DFT results

crystal; space group; case; theory; remark; result
Ti6N; P-31m; +1.5% biaxial strain in the (0001) plane, other dimensions held; DFT (PBEsol); -; lowest optical phonon at the zone centre (negative if imaginary) 157.2 cm⁻¹
rock-salt indium nitride; No. 225; -2.4% equibiaxial strain in (110), other strain components zero; PET-OMAD-S (machine-learned potential); -; lowest optical phonon at the zone centre (negative if imaginary) 320.3 cm⁻¹
strontium pyrophosphate; No. 12; -; DFT (PBEsol); -; "lowest optical phonon at the zone centre (negative if imaginary) 52.58 cm⁻¹; mean electronic relative permittivity 2.733; long-wavelength refractive index (mean over directions) 1.653"
La4Ni2Zn2BC; No. 139; -; DFT (PBEsol); -; lowest optical phonon at the zone centre (negative if imaginary) -27.06 cm⁻¹
C2N2O; Cmce; -; rVV10; -; lowest optical phonon at the zone centre (negative if imaginary) -52.81 cm⁻¹
Y4InAl; No. 187; cell parameters taken from Sc4InAl; PET-OMat-S (machine-learned potential); -; lowest optical phonon at the zone centre (negative if imaginary) 54.42 cm⁻¹
Pb3ZnS4; No. 123; -; HISS; -; lowest optical phonon at the zone centre (negative if imaginary) -153.9 cm⁻¹
arsenic triselenide; No. 12; -; rVV10; -; lowest optical phonon at the zone centre (negative if imaginary) 45.37 cm⁻¹
Rb2PdH6; No. 225; -; DFT (r2SCAN); -; "lowest optical phonon at the zone centre (negative if imaginary) 76.47 cm⁻¹; mean electronic relative permittivity 2.658; long-wavelength refractive index (mean over directions) 1.630; birefringence (extraordinary less ordinary index) 0.000"
AuZnAl4; No. 141; -; DFT (PBEsol); -; "lowest optical phonon at the zone centre (negative if imaginary) 90.99 cm⁻¹; resistivity from phonons at 300 K (in the basal plane) 7.919 μΩ cm; resistivity from phonons at 300 K (along c) 7.330 μΩ cm; electron-phonon coupling constant λ 0.270; electrons' mean free path at 300 K 21.57 nm"
Pd2B; No. 58; -1.2% (100) biaxial strain; DFT (PBEsol); -; lowest optical phonon at the zone centre (negative if imaginary) 98.44 cm⁻¹
CuZnAs; No. 186; -; PET-MAD-S 1.6 (machine-learned potential); -; lowest optical phonon at the zone centre (negative if imaginary) 30.06 cm⁻¹
OsPt5; No. 65; -; hybrid DFT (HSE06); -; lowest optical phonon at the zone centre (negative if imaginary) 96.58 cm⁻¹
KB2AsO6; R-3; -; DFT (r2SCAN); -; "lowest optical phonon at the zone centre (negative if imaginary) 122.9 cm⁻¹; mean electronic relative permittivity 2.818; long-wavelength refractive index (mean over directions) 1.679; birefringence (extraordinary less ordinary index) -0.197"
Nb2MoGe2; No. 127; -; PET-OMAD-S (machine-learned potential); -; lowest optical phonon at the zone centre (negative if imaginary) 95.95 cm⁻¹
AgInSiS4; I-4; -; PET-OMat-S (machine-learned potential); -; "lowest optical phonon at the zone centre (negative if imaginary) 54.90 cm⁻¹; mean lattice thermal conductivity at 300 K 2.011 W/(m K); lattice thermal conductivity across the c axis at 300 K 1.996 W/(m K); lattice thermal conductivity along the c axis at 300 K 2.041 W/(m K); mean lattice thermal conductivity at 300 K with a single isotope of each element 2.027 W/(m K)"
MnFeAl2; No. 123; +2% equibiaxial strain in (100), other strain components zero; MACE-MPA-0 (machine-learned potential); -; lowest optical phonon at the zone centre (negative if imaginary) 168.8 cm⁻¹
potassium tantalate; No. 148; -; DFT (PBEsol); -; lowest optical phonon at the zone centre (negative if imaginary) 94.82 cm⁻¹
TiNbMoCu; No. 216; +0.5% (001) biaxial strain; PET-MAD-S 1.6 (machine-learned potential); -; lowest optical phonon at the zone centre (negative if imaginary) 167.9 cm⁻¹
AgCuAl2O4; P-6m2; -; LDA+U; -; "lowest optical phonon at the zone centre (negative if imaginary) 59.39 cm⁻¹; mean electronic relative permittivity 5.362; long-wavelength refractive index (mean over directions) 2.316; birefringence (extraordinary less ordinary index) -0.163"
MnAuNiAl; No. 47; -; DFT (LDA); not the ground state; lowest optical phonon at the zone centre (negative if imaginary) 76.59 cm⁻¹
Ra2YMoO6; Fm-3m; -; DFT (PBEsol); -; lowest optical phonon at the zone centre (negative if imaginary) 85.18 cm⁻¹
GaSnSb; No. 164; +3% [1-100] uniaxial strain; DFT (r2SCAN); -; lowest optical phonon at the zone centre (negative if imaginary) 31.75 cm⁻¹
TlZnInCl6; No. 149; -; DFT (r2SCAN); -; lowest optical phonon at the zone centre (negative if imaginary) 40.23 cm⁻¹
GeV2C2Sn; No. 156; -; DFT (r2SCAN); -; lowest optical phonon at the zone centre (negative if imaginary) 25.62 cm⁻¹
Sc2HfInC; No. 123; +1.5% [110] uniaxial strain; DFT (PBEsol); -; lowest optical phonon at the zone centre (negative if imaginary) 116.6 cm⁻¹
BiIrF6; R-3; -; MACE-MPA-0 (machine-learned potential); -; lowest optical phonon at the zone centre (negative if imaginary) 107.9 cm⁻¹
Ta2GaC; No. 166; -; hybrid DFT (HSE06); -; lowest optical phonon at the zone centre (negative if imaginary) 109.0 cm⁻¹
Ir2CuNi; No. 119; -; PET-OMat-S (machine-learned potential); -; lowest optical phonon at the zone centre (negative if imaginary) 128.0 cm⁻¹
Ta5Pt3; No. 65; -; hybrid DFT (HSE06); -; lowest optical phonon at the zone centre (negative if imaginary) 57.32 cm⁻¹
aluminum niobate; No. 216; -; PET-OMat-S (machine-learned potential); -; lowest optical phonon at the zone centre (negative if imaginary) 51.92 cm⁻¹
Zr3S5Te; No. 156; +1.5% [11-20] uniaxial strain; r2SCAN+D3(BJ); -; lowest optical phonon at the zone centre (negative if imaginary) 21.63 cm⁻¹